{"formula": "ReSi/AlGaN2 (0001)", "xc": "r²SCAN with HSE06 band edges", "remark": "this method failed its lab check", "electron barrier [eV]": 0.99, "hole barrier [eV]": 3.20}
{"formula": "Zr2Cu/ZnSe (001)", "xc": "r²SCAN with HSE06 band edges", "remark": "this method failed its lab check", "electron barrier [eV]": 0.71, "hole barrier [eV]": 1.58}